Computed values

| compound | symmetry | case | method | workfunction [eV] |
|---|---|---|---|---|
| Ca4MgRh(001) surface | C2/c, No. 15 | Rh (out of MgRh) termination above Ca | DFT (r2SCAN) | 2.91 |
| Pt2NiZn(100) surface | I4/mmm, No. 139 | 7.8 Å thick film | DFT (PBEsol) | 5.18 |
| TcPdAl2(211) surface | P4/mmm, No. 123 | - | DFT (r2SCAN) | 4.55 |
| BaAl5 | P6/mmm | (11-20) surface | DFT (PBEsol) | 3.79 |
| Hf2ZnC(11-20) surface | R-3m, No. 166 | 6.5 Å thick film | r²SCAN+D3(BJ) | 3.35 |
| W4Ir5Zn(101) surface | P4/mmm, No. 123 | 11.0 Å thick film | hybrid DFT (HSE06) | 4.42 |
| Co2PtNi3(010) surface | Amm2, No. 38 | 3.9 Å thick film | PBEsol+SOC | 4.79 |
| Ni4O5(301) surface | I4/m, No. 87 | - | DFT (r2SCAN) | 5.98 |
| Nb3Mo2Ru(010) surface | Cmmm, No. 65 | 20.2 Å thick film | DFT (PBEsol) | 4.47 |
| Hf4TiN5 | I4/m | (110) surface, 19.9 Å film | DFT (PBEsol) | 2.79 |
| LaRhGa4 | Cmcm | (112) surface | DFT (r2SCAN) | 3.92 |
| Ti4InSnC2(11-20) surface | P-6m2, No. 187 | 6.2 Å thick film | DFT-LDA | 3.77 |
| ThFe5 | P6/mmm | (10-11) surface, ending in half a plane of Fe over Fe and ThFe2 | DFT (r2SCAN) | 3.87 |
| Zr4BN(101) surface | Imma, No. 74 | - | DFT (PBEsol) | 4.21 |
| TaNb2Mo3(100) surface | P4/mmm, No. 123 | TaNb2 termination above 3 Mo | DFT (r2SCAN) | 3.84 |
| AgCr2S4(100) surface | Fd-3m, No. 227 | Ag termination above 2 S | DFT (r2SCAN) | 5.00 |